{"formula": "InAlGa2O6", "sg": "Cm", "xc": "DFT-LDA", "remark": "doubtful: it includes the strain energy of another functional's geometry", "InAl3O6–InGa3O6 mixing energy (Cm endmembers as reference) [meV atom⁻¹]": 15.29}